DFT results

| formula | space group | case | theory | result |
|---|---|---|---|---|
| Ba5Al2S8 | Cmce, orthorhombic | - | r2SCAN+rVV10 | mean Bader basin volume (Ba) 26.2 Å³; mean Bader basin volume (Al) 5.1 Å³; mean Bader basin volume (S) 32.5 Å³ |
| Ge3Sc2Se3Te3 | R3m, rhombohedral | +3.6% biaxial (0001) strain at constant perpendicular cell length | LDA | density of states within about 0.4 eV of the Fermi level 0.287 states/eV per atom |